First-principles data

[r2SCAN+rVV10] rhombohedral Zr2Nb2C3 in R-3m: unit cell volume (hexagonal axes, Z = 3) = 282.7 Å³, volume per atom = 13.46 Å³
[TPSS] cubic LiScPtSn in F-43m: unit cell volume (Z = 4) = 273.7 Å³, volume per atom = 17.11 Å³
[DFT-PBEsol] orthorhombic Cu5PdAu6In4 in Fmmm: unit cell volume = 1025 Å³, number of atoms in the cell = 64
[PET-MAD-S 1.6 (machine-learned potential)] monoclinic Nb2WMo2 in C2/m: unit cell volume (Z = 2) = 166.7 Å³